Calculated properties

AsNbO5 [P4/n, tetragonal], p-type conduction
functional: HSE06+SOC
Seebeck coefficient S at T = 900 K and doping concentration 1e+18 cm⁻³: 860 μV K⁻¹
Seebeck coefficient S at T = 900 K and doping concentration 1e+19 cm⁻³: 661 μV K⁻¹
Seebeck coefficient S at T = 900 K and doping concentration 1e+20 cm⁻³: 463 μV K⁻¹
Seebeck coefficient S at T = 900 K and doping concentration 1e+21 cm⁻³: 265 μV K⁻¹

O4PbZr [I4_1md, tetragonal], free carriers (electrons)
functional: HSE06+SOC
Seebeck coefficient S at T = 900 K and doping concentration 1e+18 cm⁻³: -485 μV K⁻¹
Seebeck coefficient S at T = 900 K and doping concentration 1e+19 cm⁻³: -290 μV K⁻¹
Seebeck coefficient S at T = 900 K and doping concentration 1e+20 cm⁻³: -120 μV K⁻¹

ordered Hg0.5Zn0.5Te [Cm, monoclinic], p-type conduction
functional: HSE06+SOC
Seebeck coefficient S at T = 900 K and doping concentration 1e+18 cm⁻³: 505 μV K⁻¹
Seebeck coefficient S at T = 900 K and doping concentration 1e+19 cm⁻³: 392 μV K⁻¹
Seebeck coefficient S at T = 900 K and doping concentration 1e+20 cm⁻³: 212 μV K⁻¹
Seebeck coefficient S at T = 900 K and doping concentration 1e+21 cm⁻³: 75 μV K⁻¹

cubic double perovskite MgO6Sr2Te [Fm-3m, cubic], p-type conduction
functional: HSE06+SOC
Seebeck coefficient S at T = 900 K and doping concentration 1e+18 cm⁻³: 835 μV K⁻¹
Seebeck coefficient S at T = 900 K and doping concentration 1e+19 cm⁻³: 637 μV K⁻¹
Seebeck coefficient S at T = 900 K and doping concentration 1e+20 cm⁻³: 438 μV K⁻¹
Seebeck coefficient S at T = 900 K and doping concentration 1e+21 cm⁻³: 241 μV K⁻¹

LAMOX (La2Mo2O9) [P1, triclinic], free carriers (electrons)
functional: r2SCAN+SOC
remark: The electrons are so heavy that they may hop rather than move in bands, which the calculation assumes
Seebeck coefficient S at T = 900 K and doping concentration 1e+18 cm⁻³: -814 μV K⁻¹
Seebeck coefficient S at T = 900 K and doping concentration 1e+19 cm⁻³: -616 μV K⁻¹
Seebeck coefficient S at T = 900 K and doping concentration 1e+20 cm⁻³: -418 μV K⁻¹
Seebeck coefficient S at T = 900 K and doping concentration 1e+21 cm⁻³: -222 μV K⁻¹

CuPbPr [P6_3/mmc, hexagonal], p-type conduction
functional: r2SCAN+SOC
remark: The undoped crystal's own electrons and holes change the coefficient by 10 μV/K or more up to 10²¹ per cm³ at 300 K, up to 10²¹ at 600 K and up to 10²¹ at 900 K, and the second set's often at heavier doping and lower temperature too. Those values, of which some even have their sign reversed, hang on the overlap, and on giving electrons and holes the same relaxation time. r2SCAN can close a real gap. In the DFT code and without spin-orbit coupling, HSE06 gives these bands no gap
Seebeck coefficient S at T = 900 K and doping concentration 1e+18 cm⁻³: -22 μV K⁻¹
Seebeck coefficient S at T = 900 K and doping concentration 1e+19 cm⁻³: -22 μV K⁻¹
Seebeck coefficient S at T = 900 K and doping concentration 1e+20 cm⁻³: -22 μV K⁻¹
Seebeck coefficient S at T = 900 K and doping concentration 1e+21 cm⁻³: -14 μV K⁻¹

GaGeS [R-3m, rhombohedral], free carriers (electrons)
functional: r2SCAN+SOC
remark: The undoped crystal's own electrons and holes change the coefficient by 10 μV/K or more up to 10¹⁸ per cm³ at 600 K and up to 10¹⁹ at 900 K, and the second set's often at heavier doping and lower temperature too. Those values hang on the gap, and on giving electrons and holes the same relaxation time. r2SCAN usually makes a gap too narrow. HSE06 gives these bands a gap of 0.67 eV
Seebeck coefficient S at T = 900 K and doping concentration 1e+18 cm⁻³: -94 μV K⁻¹
Seebeck coefficient S at T = 900 K and doping concentration 1e+19 cm⁻³: -209 μV K⁻¹
Seebeck coefficient S at T = 900 K and doping concentration 1e+20 cm⁻³: -136 μV K⁻¹

AsS6Sb3 [Pmc2_1, orthorhombic], free carriers (electrons)
functional: HSE06+SOC
Seebeck coefficient S at T = 900 K and doping concentration 1e+18 cm⁻³: -589 μV K⁻¹
Seebeck coefficient S at T = 900 K and doping concentration 1e+19 cm⁻³: -392 μV K⁻¹
Seebeck coefficient S at T = 900 K and doping concentration 1e+20 cm⁻³: -204 μV K⁻¹
Seebeck coefficient S at T = 900 K and doping concentration 1e+21 cm⁻³: -52 μV K⁻¹

AlBaO5Ta [C2/c, monoclinic], p-type conduction
functional: HSE06+SOC
Seebeck coefficient S at T = 900 K and doping concentration 1e+18 cm⁻³: 817 μV K⁻¹
Seebeck coefficient S at T = 900 K and doping concentration 1e+19 cm⁻³: 618 μV K⁻¹
Seebeck coefficient S at T = 900 K and doping concentration 1e+20 cm⁻³: 420 μV K⁻¹
Seebeck coefficient S at T = 900 K and doping concentration 1e+21 cm⁻³: 223 μV K⁻¹

Bi2CaO6Zr [R3, rhombohedral], p-type conduction
functional: HSE06+SOC
remark: The holes are so heavy that they may hop rather than move in bands, which the calculation assumes
Seebeck coefficient S at T = 900 K and doping concentration 1e+18 cm⁻³: 837 μV K⁻¹
Seebeck coefficient S at T = 900 K and doping concentration 1e+19 cm⁻³: 638 μV K⁻¹
Seebeck coefficient S at T = 900 K and doping concentration 1e+20 cm⁻³: 440 μV K⁻¹
Seebeck coefficient S at T = 900 K and doping concentration 1e+21 cm⁻³: 242 μV K⁻¹

Ba6BiP3 [P21/m], electrons
functional: HSE06+SOC
Seebeck coefficient S at T = 900 K and doping concentration 1e+18 cm⁻³: -128 μV K⁻¹
Seebeck coefficient S at T = 900 K and doping concentration 1e+19 cm⁻³: -430 μV K⁻¹
Seebeck coefficient S at T = 900 K and doping concentration 1e+20 cm⁻³: -263 μV K⁻¹
Seebeck coefficient S at T = 900 K and doping concentration 1e+21 cm⁻³: -94 μV K⁻¹

beta-magnesium molybdate, p-type conduction
functional: HSE06+SOC
remark: The holes are so heavy that they may hop rather than move in bands, which the calculation assumes
Seebeck coefficient S at T = 900 K and doping concentration 1e+18 cm⁻³: 863 μV K⁻¹
Seebeck coefficient S at T = 900 K and doping concentration 1e+19 cm⁻³: 665 μV K⁻¹
Seebeck coefficient S at T = 900 K and doping concentration 1e+20 cm⁻³: 467 μV K⁻¹
Seebeck coefficient S at T = 900 K and doping concentration 1e+21 cm⁻³: 273 μV K⁻¹

AsBiSr3 [Pmmn, orthorhombic], p-type conduction
functional: HSE06+SOC
Seebeck coefficient S at T = 900 K and doping concentration 1e+18 cm⁻³: 432 μV K⁻¹
Seebeck coefficient S at T = 900 K and doping concentration 1e+19 cm⁻³: 427 μV K⁻¹
Seebeck coefficient S at T = 900 K and doping concentration 1e+20 cm⁻³: 240 μV K⁻¹
Seebeck coefficient S at T = 900 K and doping concentration 1e+21 cm⁻³: 110 μV K⁻¹

ordered Mg0.5Zn0.5SiP2 [I-4, tetragonal], free carriers (electrons)
functional: r2SCAN+SOC
Seebeck coefficient S at T = 900 K and doping concentration 1e+18 cm⁻³: -564 μV K⁻¹
Seebeck coefficient S at T = 900 K and doping concentration 1e+19 cm⁻³: -370 μV K⁻¹
Seebeck coefficient S at T = 900 K and doping concentration 1e+20 cm⁻³: -208 μV K⁻¹
Seebeck coefficient S at T = 900 K and doping concentration 1e+21 cm⁻³: -96 μV K⁻¹

Ba2N3P [P-1, triclinic], p-type conduction
functional: HSE06+SOC
Seebeck coefficient S at T = 900 K and doping concentration 1e+18 cm⁻³: 776 μV K⁻¹
Seebeck coefficient S at T = 900 K and doping concentration 1e+19 cm⁻³: 578 μV K⁻¹
Seebeck coefficient S at T = 900 K and doping concentration 1e+20 cm⁻³: 380 μV K⁻¹
Seebeck coefficient S at T = 900 K and doping concentration 1e+21 cm⁻³: 184 μV K⁻¹

LaO7YZr2 [Imma, orthorhombic], p-type conduction
functional: HSE06+SOC
Seebeck coefficient S at T = 900 K and doping concentration 1e+18 cm⁻³: 820 μV K⁻¹
Seebeck coefficient S at T = 900 K and doping concentration 1e+19 cm⁻³: 622 μV K⁻¹
Seebeck coefficient S at T = 900 K and doping concentration 1e+20 cm⁻³: 423 μV K⁻¹
Seebeck coefficient S at T = 900 K and doping concentration 1e+21 cm⁻³: 224 μV K⁻¹